Computed values

- Mg3Al8 (C2/m, #12): r2SCAN incompressibility 72 GPa
- Y5HfIr6 (Cmmm, #65), (132) slab: r2SCAN work function Φ 3.73 eV
- HoCrTeO6 (P-31c, #163): r2SCAN+U (remark: 4f levels left out) calculated minimum direct band gap 3.36 eV, calculated fundamental gap including spin–orbit effects 3.19 eV
- BaGa2Sn2 (I4/mmm, #139): r2SCAN incompressibility 48 GPa